Simulation summary

Task: estimate the r2SCAN meta-GGA result for CsCl-type ZrRu (under biaxial strain of +1.5% in the (001) plane) (remark: doubtful).
Answer: mean carrier speed at the Fermi energy 6.426 10⁵ m/s